Calculated properties

With HSE06 hybrid DFT, we obtain for rhombohedral Al₃CrO₆ (#146) a computed E_g^dir of 5.50 eV.
With BEEF-vdW, we obtain for monoclinic digallium pentatelluride (#12) a G_VRH of 8.20 GPa, a VRH Young's modulus of 19.31 GPa and a polycrystalline Poisson's ratio ν (Hill average) of 0.177.
Calculations on AgTeS2Br (P21/m) with HSE06 hybrid DFT yield a computed energy band gap of 0.13 eV.
Calculations on cubic MgHfNi₂ (#225) with HSE06 hybrid DFT yield a C44 of 64.35 GPa, a polycrystalline Poisson's ratio ν (Hill average) of 0.323, a polycrystalline longitudinal elastic wave velocity v_l of 4.750 km/s, a transverse acoustic velocity v_T in polycrystalline form of 2.431 km/s and an elastic-constant Debye temperature T_D of 330.5 K.
With r2SCAN+rVV10 with HSE06 band edges, we obtain for N incorporated on the S sublattice (N_{S}) in tetragonal Ga₂TeS₄ (#87) (Δμ at the growth limit of lowest defect ΔH_f) (remark: further charges may be stable) a formation energy at the VBM for charge state +1 of 3.25 eV, a formation energy at the VBM for charge state 0 of 3.15 eV and a formation energy at the VBM for charge state -1 of 3.83 eV.
Calculations on tetragonal uranium nitride chloride (#129) (T/K = 300) with r2SCAN meta-GGA yield a median group velocity v_g of the heat carriers in the direction of maximum thermal conductivity of 2.2 km/s and a median relaxation time τ of the heat carriers in the direction of maximum thermal conductivity of 5.2 ps.
With r2SCAN meta-GGA, we obtain for orthorhombic Sc₃PdGa₂AlGe₂ (#38) a germanium electric field gradient (V_zz) of -8.51 ×10²¹ V/m², a germanium electric field gradient (EFG) asymmetry parameter of 0.35, a Ge quadrupolar coupling magnitude of 40.3 MHz and a position of the highest-frequency peak in the germanium NQR spectrum of 6.65 MHz.
With r2SCAN+rVV10, we obtain for orthorhombic osmium oxide pentafluoride (#33) an E_above_hull of 0.0 meV/atom, an atomisation energy per atom of 4.05 eV atom⁻¹, a mass density of 5.49 g/cm3 and a SOC-corrected formation energy of -1.779 eV atom⁻¹.
Calculations on hexagonal yttrium oxyselenide (#194) with HSE06 hybrid DFT yield an optical dielectric constant of 4.89, a real part of the refractive index of 2.21, a birefringence of 0.006, an electronic zero-frequency reflectivity R(0) of 0.142 and an electronic part of the polarisability (α_el) of 11.7 Å³ per formula unit.
With r2SCAN meta-GGA, we obtain for monoclinic AgAu₅Sb₆ (#12) an interband imaginary permittivity ε″ at 0.5 eV of 133, an interband imaginary permittivity ε″ at 0.75 eV of 62, an interband imaginary permittivity ε″ at 1 eV of 32, an interband imaginary permittivity ε″ at 1.25 eV of 24, an interband imaginary permittivity ε″ at 1.5 eV of 23 and an interband imaginary permittivity ε″ at 2 eV of 16.
Calculations on Ba2InGaO5 (Imma) with r2SCAN meta-GGA yield a high-frequency edge of the phonon DOS of 797 cm^-1, a highest long-wavelength LO phonon frequency ω_LO of 797 cm^-1, a centroid of the phonon DOS of 272 cm^-1, a Debye temperature Θ_D based on the mean phonon frequency ⟨ω⟩ of 522 K, a widest gap in the phonon density of states of 14 cm^-1 and a vibrational zero-point energy of 50.6 meV/atom.
With r2SCAN meta-GGA, we obtain for Sb on Ge's site next to Sn on Ge's site in diamond-cubic Ge (Fd-3m) a binding energy (positive if bound) for Sb_{Ge}[+1] + Sn_{Ge}[0] ⇌ (Sb_{Ge}-Sn_{Ge})[+1] of 0.00 eV.